rhodium aluminide (RhAl) (space group P3m1) by DFT-PBEsol -> D_calc 7.571 g/cm^3, avg. NN distance rNN 2.478 angstrom, lattice parameter a 2.808 angstrom, lattice parameter c 8.347 angstrom, mean distance d_avg of the 12 nearest atoms from the Rh site 2.719 angstrom; vs lab value: RhAl (Pm-3m): density = 8.1 g/cm³ (X-ray)
LaHfTa₅Mo₃ (space group Cmcm) by DFT-r2SCAN -> D_calc 12.96 g/cm^3, decomposition energy ΔEd (compound minus competing phases) 53 meV/atom, E_coh 6.78 eV per atom, N(EF) 0.90 per eV per atom